Computed values

[r²SCAN] LaCoSb in Cmcm: computed energy gap including spin-orbit interaction = 0.00 eV
[r²SCAN] YIr4Zn8 in I4/mmm (remark: metallic, and in good metals electrons carry most of the heat): B/G = 2.25, longitudinal wave speed c_L = 4.51 km/s, transverse elastic wave velocity v_t = 2.38 km/s, average sound speed v_avg = 2.66 km/s, Debye temperature T_D = 318 K, minimum lattice thermal conductivity = 0.83 W m-1 K-1
[r²SCAN] ZrO(SeO4) in C2/c (remark: without LO-TO splitting): maximum zone-center phonon frequency (no LO-TO splitting) = 973 cm-1
[r²SCAN] (10-11) Ca2PbBr6 surface in P-31m, 9.0 Å film: VBM depth below vacuum = 7.14 eV
[r²SCAN] ScMgCu4In2 in P4/mmm: Sc 3d contribution to N(E_F) in states per eV per Sc atom = 0.74, Cu 3d contribution to N(E_F) in states per eV per Cu atom = 0.067, In 5s contribution to N(E_F) in states per eV per In atom = 0.029, In 5p contribution to N(E_F) in states per eV per In atom = 0.34
[r²SCAN] La4O4Se2S in Amm2: electron–LO-phonon coupling constant α_e = 1.73, binding energy of the electron polaron = 71 meV, electron-polaron mass m_pol = 0.57 m₀, Frohlich coupling strength for holes = 2.64, h⁺ polaron binding energy = 104 meV, polaron-renormalized hole effective mass = 2.4 m₀
[r2SCAN+SOC] Ni2GeSe3 in Imm2: magnetocrystalline anisotropy K = 0.045 MJ/m³
[r2SCAN with HSE06 band edges] Zn3SeS2 in Cc, Ce on Zn's site, site 4a at 0.02 0.24 0.5 (remark: further charges may be stable): (2+/1+) charge transition level above the VBM = 0.06 eV, (2+/1+) charge transition level below the CBM = 2.93 eV
[r2SCAN+rVV10] cubic SrF2(110)/ferroelectric orthorhombic ZrO2(110) junction: work of separation per unit area = 1.30 J/m^2, minimum distance across the interface d_min = 2.09 Å, interface dipole = -1.17 eV
[r2SCAN+U] cobalt niobate in P4_2/mnm: electric field gradient V_zz at Co = -9.03 ×10²¹ V/m², EFG asymmetry parameter η at the Co site = 0.23, size of the Co NMR quadrupolar coupling C_Q = 91.7 MHz, frequency of the uppermost Co NQR line = 19.5 MHz, electric field gradient V_zz at Nb = 2.60 ×10²¹ V/m², EFG asymmetry parameter η at the Nb site = 0.62
[r2SCAN+DMFT at 600 K with a fixed double counting, paramagnetic] GdCo in I4_1/amd, double counting: fixed, kelvin: 600: computed paramagnetic-phase band gap from dynamical mean-field theory = 0.0 eV
[r2SCAN+rVV10 shifted to the HSE06 gap] UHBr2 in P6_3/mmc: computed absorption edge offset above E_g = 0.06 eV, photon energy at which the direct absorption coefficient reaches 10 μm⁻¹ = 2.84 eV, α_direct at λ = 589 nm = 0.00 per μm, ideal solar conversion efficiency of a 0.5 micron thick PV cell without phonon-assisted absorption = 17.1 %